Computed values

Cd0.5Mg0.5Te/MgTe on MgTe(001)
functional: HSE06 with spin–orbit coupling
conduction-band offset (second layer minus the first layer): 0.544 eV
valence-band offset (first layer minus the second layer): 0.373 eV
calculated Eg(first layer): 2.085 eV
calculated Eg(second layer): 3.003 eV

In0.75Al0.25As0.1875P0.8125/GaAs, (110) orientation, at the in-plane lattice constant of GaAs
functional: HSE06 with spin–orbit coupling
conduction-band offset (second layer minus the first layer): -0.160 eV
valence-band offset (first layer minus the second layer): -0.309 eV
calculated Eg(first layer): 1.77 eV
calculated Eg(second layer): 1.30 eV

AlAs/InGaP (In fraction 0.25), (001) orientation, at the in-plane lattice constant of GaAs
functional: HSE06 with spin–orbit coupling
conduction-band offset (second layer minus the first layer): 0.126 eV
valence-band offset (first layer minus the second layer): -0.178 eV
calculated Eg(first layer): 1.971 eV
calculated Eg(second layer): 1.919 eV

GaAs/AlP, (110) orientation, at the in-plane lattice constant of GaAs
functional: HSE06 with spin–orbit coupling
conduction-band offset (second layer minus the first layer): -0.179 eV
valence-band offset (first layer minus the second layer): 0.924 eV
calculated Eg(first layer): 1.30 eV
calculated Eg(second layer): 2.05 eV

GaAs/Ge0.90625Sn0.09375 on GaAs(110)
functional: HSE06 with spin–orbit coupling
remark: this method failed a lab check: barrier for electrons
conduction-band offset (second layer minus the first layer): -0.144 eV

β-(Al0.25Ga0.75)2O3/β-(Al0.375Ga0.625)2O3, (001) orientation, at the in-plane lattice constant of β-Ga2O3
functional: a dielectric-dependent hybrid with spin–orbit coupling
conduction-band offset (second layer minus the first layer): 0.230 eV
calculated Eg(first layer): 5.391 eV
calculated Eg(second layer): 5.714 eV

ZnMgS (Zn fraction 0.0625)/ZnS0.1875Se0.6875Te0.125, (001) orientation, at the in-plane lattice constant of GaAs
functional: HSE06 with spin–orbit coupling
conduction-band offset (second layer minus the first layer): -0.490 eV
valence-band offset (first layer minus the second layer): -1.751 eV
calculated Eg(first layer): 4.382 eV
calculated Eg(second layer): 2.141 eV

β-Al1.25In0.5Ga0.25O3/β-Ga2O3 on β-Ga2O3(001)
functional: a dielectric-dependent hybrid with spin–orbit coupling
conduction-band offset (second layer minus the first layer): -0.412 eV
calculated Eg(first layer): 5.597 eV
calculated Eg(second layer): 5.041 eV

In0.125Ga0.875As0.1875Sb0.8125/CdS0.75Te0.25 on InAs(110)
functional: HSE06 with spin–orbit coupling
remark: this method failed a lab check: barrier for electrons
conduction-band offset (second layer minus the first layer): -0.292 eV

AlSb/HgCdSe (Hg fraction 0.1875), (110) orientation, at the in-plane lattice constant of GaSb
functional: HSE06 with spin–orbit coupling
remark: this method failed a lab check: barrier for electrons
conduction-band offset (second layer minus the first layer): -1.374 eV

YIn0.25Lu0.75O3/SrTiO3, (001) orientation, at the in-plane lattice constant of KTaO3
functional: a dielectric-dependent hybrid with spin–orbit coupling
remark: this method failed a lab check: barrier for electrons
conduction-band offset (second layer minus the first layer): -2.443 eV

Si0.875Sn0.125/Si0.75Ge0.25 on Si0.75Ge0.25(001)
functional: HSE06 with spin–orbit coupling
conduction-band offset (second layer minus the first layer): 0.077 eV
valence-band offset (first layer minus the second layer): 0.222 eV
calculated Eg(first layer): 0.721 eV
calculated Eg(second layer): 1.020 eV

In0.4375Ga0.5625As0.5Sb0.5/GaSb on GaSb(001)
functional: HSE06 with spin–orbit coupling
conduction-band offset (second layer minus the first layer): 0.508 eV
valence-band offset (first layer minus the second layer): -0.214 eV
calculated Eg(first layer): 0.295 eV
calculated Eg(second layer): 0.589 eV

CdSSe (Se fraction 0.5)/AlAs0.1875P0.25Sb0.5625, (110) orientation, at the in-plane lattice constant of InP
functional: HSE06 with spin–orbit coupling
remark: this method failed a lab check: barrier for electrons
conduction-band offset (second layer minus the first layer): 0.928 eV

InAs/In0.0625Al0.9375As on InP(001)
functional: HSE06 with spin–orbit coupling
conduction-band offset (second layer minus the first layer): 0.847 eV
valence-band offset (first layer minus the second layer): 0.494 eV
calculated Eg(first layer): 0.319 eV
calculated Eg(second layer): 1.66 eV

InGaAs (In fraction 0.8125)/AlAsSb (Sb fraction 0.625), (001) orientation, at the in-plane lattice constant of In0.75Al0.25As
functional: HSE06 with spin–orbit coupling
conduction-band offset (second layer minus the first layer): 1.10 eV
valence-band offset (first layer minus the second layer): -0.0175 eV
calculated Eg(first layer): 0.406 eV
calculated Eg(second layer): 1.48 eV